DFT results

1. tetragonal praseodymium orthovanadate (PrVO4) (I41/a): fully quasi-harmonic phonons in HSE06 (with r²SCAN's k-mesh correction) average linear thermal expansion coefficient at room temperature (HSE06, full QHA) 7.5 ppm/K
2. cubic Mg4 N12 P6 Te1 (I-43m): fully quasi-harmonic phonons in HSE06 (with r²SCAN's k-mesh correction) average linear thermal expansion coefficient at room temperature (HSE06, full QHA) 2.4 ppm/K